DFT results

## Cd4GeS6 (Cc)
HSEsol results
net magnetic moment: 0.00 μB per formula unit